BaGa2Se2Te2 in Cccm | vdW-DF3-opt1 | cell volume V (Z = 4) 880.5 Å³
MgAg2GeS4 in I-4 | DFT-r2SCAN | volume of the conventional unit cell (16 atoms) 357.9 Å³
CdAs2 in I4122 | RPBE | volume of the unit cell 329.5 Å³ | number of atoms in the cell 12
2H-SiGe | r2SCAN+SOC | unit-cell volume (4 atoms) 85.57 Å³
Eu2AlS3Br in P21 | r2SCAN+rVV10 | unit cell volume (14 atoms) 350.7 Å³
Ge4S2SeTe in I-4m2 | DFT-r2SCAN | unit cell volume 354.0 Å³ | number of formula units Z 2
ZrNi2Cu in I4/mmm | DFT-r2SCAN | volume of the conventional unit cell (Z = 2) 106.2 Å³
Ag2ZnTiS3Te in Cm | DFT-PBEsol | volume of the conventional unit cell 363.3 Å³ | number of formula units Z 2 | volume per atom 22.70 Å³
ZrSe3 in P21/m | GFN1-xTB (tight binding) | cell volume (8 atoms) 175.8 Å³ | volume per atom 21.98 Å³
InAlN2 in P-3m1 | DFT (LDA) | cell volume (8 atoms) 97.68 Å³
Ag2BeSiO4 in Pca21 | DFT-HSE06 | cell volume 717.4 Å³ | number of atoms in the cell 64
Pb2RuTaO6 in P4/mmm | DFT-PBEsol | unit cell volume (10 atoms) 127.3 Å³
ScAlP2 in P3m1 | DFT-r2SCAN | conventional cell volume (4 atoms) 93.14 Å³
Sn5Ge6C in P3m1 | MS-PBEl | unit cell volume 316.5 Å³ | number of formula units Z 1
In in I4/mmm | PET-OMat-S (machine-learned potential) | volume of the unit cell 55.02 Å³ | number of atoms in the cell 2
BaZnGe in Cmcm | DFT-PBEsol | unit cell volume 319.6 Å³ | number of atoms in the cell 12
Gd3SiO5N in Cmc21 | DFT-r2SCAN | unit cell volume 545.2 Å³ | number of formula units Z 4
Y2ScAlN4 in R3m | PET-OMAD-S (machine-learned potential) | conventional cell volume (hexagonal axes) 287.3 Å³ | number of formula units Z 3
MgZnIr4O8 in F-43m | SevenNet-0+D3(BJ) (machine-learned potential) | unit cell volume 646.3 Å³ | number of formula units Z 4
Zn3SiSe in P3m1 | DFT (LDA) | unit-cell volume (5 atoms) 92.80 Å³
AlCu7 in P-6m2 | SevenNet-l3i5 (machine-learned potential) | cell volume 97.14 Å³ | number of atoms in the cell 8
Mg2AuInS4 in Pmm2 | DFT-PBEsol | cell volume V (8 atoms) 186.9 Å³ | volume per atom 23.36 Å³
PdAlGe2Ir2Te3 in P21/c | r2SCAN+rVV10 | unit cell volume (Z = 4) 729.4 Å³ | volume per atom 20.26 Å³
SnGe2SiO8 in Pmmm | DFT-PBEsol | cell volume (24 atoms) 234.1 Å³
cubic BiAlO3 | DFT-PBEsol | unit cell volume (5 atoms) 52.90 Å³
cubic TaN | rev-vdW-DF2 | unit cell volume 85.24 Å³ | number of atoms in the cell 8
W7Ta in P-4m2 | DFT-PBEsol | cell volume (8 atoms) 129.2 Å³
Sc2Pt2Al in Immm | DFT-HSE06 | conventional cell volume (Z = 2) 181.9 Å³
Sn3Zn3Se5Te in P4mm | DFT-PBEsol | unit cell volume 281.0 Å³ | number of atoms in the cell 12 | volume per atom 23.41 Å³
BaCu in P63/mmc | r2SCAN+rVV10 | conventional cell volume (8 atoms) 278.5 Å³
eta2-AlCu | PET-OMat-S (machine-learned potential) | unit-cell volume (Z = 10) 279.4 Å³
YSn3Sb4 in Pm-3m | PET-OMAD-S (machine-learned potential) | unit cell volume (Z = 1) 230.6 Å³